DFT results

crystal	space group	system	functional	average isomer shift relative to CaSnO3 or SnO2 [mm/s]
hexagonal NbV6Sn6	P6/mmm, #191	119Sn Mössbauer spectrum	r2SCAN	1.76
orthorhombic Y3Cu4Sn4	Immm, #71	119Sn Mössbauer spectrum	r2SCAN	1.67
tetragonal Sr2Rh4Sn3Sb	P-4m2, #115	119Sn Mössbauer spectrum	r2SCAN	1.74
rhombohedral Mg4Pt5Sn6	R3m, #160	119Sn Mössbauer spectrum	r2SCAN	1.79
tetragonal Sn4As3P	P4/mmm, #123	119Sn Mössbauer spectrum	r2SCAN	2.52
monoclinic K2Sn3Cl8	C2/m, #12	119Sn Mössbauer spectrum	r2SCAN+rVV10	4.21
La3Mg2Sn4	C2/m	119Sn Mössbauer spectrum	r2SCAN	1.92
monoclinic Bi2Sn3S8	C2/m, #12	119Sn Mössbauer spectrum	r2SCAN+rVV10	2.05
Ca2Ni3Sn2	Pmma	119Sn Mössbauer spectrum	r2SCAN	1.69
Mg3Sn4	R-3m	119Sn Mössbauer spectrum	r2SCAN	2.61
monoclinic Ba3CuSn3	C2/m, #12	119Sn Mössbauer spectrum	r2SCAN	2.00
tetragonal Ga3Sn5	P4/mmm, #123	119Sn Mössbauer spectrum	r2SCAN	2.78